phenacite-type Ge3N4(11-20) surface, top layer a half layer of N, then Ge by r2SCAN → energy of filled surface states above the top of the valence band 0.95 eV, lowest empty surface level below the bottom of the conduction band 0.97 eV, scalar surface stress ½ Tr f (positive if tensile) 3.9 N/m